Computed values

intermetallic Mg6Ni2Ag (space group C2/m, #12); GGA-PBEsol; cell volume V (18 atoms): 305.5 Å³
intermetallic Fe6CoZn (space group P4/mmm, #123); r²SCAN; conventional cell volume: 94.80 Å³; number of formula units Z: 1
NbTeS (space group P2/m, #10); r²SCAN+D3(BJ); conventional cell volume (6 atoms): 139.1 Å³
intermetallic HfAgZn2 (space group Immm, #71); HSE06; cell volume: 134.0 Å³; number of formula units Z: 2